Cs2SnP2Se6 (space group P21/c); DFT-r2SCAN; computed minimum direct band gap 2.26 eV [measured: band gap 2.06 eV (monoclinic)]
MnPd7Sb2Te2 (space group I4/mmm); DFT-r2SCAN; mean Bader atomic volume of manganese 11.2 Å^3; mean Bader atomic volume of palladium 18.0 Å^3; mean Bader atomic volume of antimony 24.9 Å^3; mean Bader atomic volume of tellurium 27.2 Å^3
Gd2O2Se (space group P-3m1), at 600 K; DFT-r2SCAN; phononic part of the thermal conductivity 6.1 W/mK; κL (isotopically pure) 6.2 W/mK; κph with boundary scattering for 100 nm grains 4.6 W/mK; phononic thermal diffusivity 2.7 mm²/s; heat capacity at constant volume (Cv) 2.22 MJ/(m³ K); heat-capacity-weighted phonon–phonon linewidth in per cent of frequency 2.8
La5Al2Ge2 (space group Cmce); DFT-r2SCAN; La-5d N(EF) per eV per La atom 0.44; La-4f N(EF) per eV per La atom 0.062; Al-3p N(EF) per eV per Al atom 0.57; Ge-4s N(EF) per eV per Ge atom 0.005; Ge-4p N(EF) per eV per Ge atom 0.31